DFT results

Crystal, Space group, Functional, Volume per atom [A^3/atom]
Sc5Ga3, P63/mcm, AM05, 20
O6Sn3W, "P2_1/m, monoclinic", HSE06 hybrid DFT, 18